Simulation summary

compound, space group, system, method, Sommerfeld parameter γ [mJ/(mol K²)]
Ta-Ni-Al compound Ta2NiAl3, "P63/mmc, #194", at 10 GPa, PBEsol+DMFT, 4.152
zirconium niobium nitride (ZrNbN2), "C2/m, #12", -, PBEsol+DMFT, 4.628
Cr-Fe-Co compound CrFe3Co8, "Cm, #8", -, PBEsol+DMFT, 102.83
SbRh3, "Pm-3m, #221", -, PBEsol+DMFT, 4.448
V-W compound V8W, "I4/mmm, #139", "(101) surface plane, 5.7 Å film", PBEsol+DMFT, 45.927
strontium ruthenium germanide (SrRu2Ge2), "I4/mmm, #139", -, PBEsol+DMFT, 5.400
LaCo2BSi, "I4mm, #107", -, PBEsol+DMFT, 7.570
tantalum manganese silicide (TaMn2Si), "Fm-3m, #225", "(110) surface plane, 4.1 Å film", PBEsol+DMFT, 54.16
Cu2Cd2SSe3, "Cmmm, #65", on the lattice of Cu2Ge2SSe3, PBEsol+DMFT, 9.728
HfNb2Si2C5, "P3m1, #156", -, PBEsol+DMFT, 9.59
Co2Al3, P-3m1, -, PBEsol+DMFT, 13.675
Ti-Ta-Sn compound TiTaSn, "I4/mmm, #139", -, PBEsol+DMFT, 4.332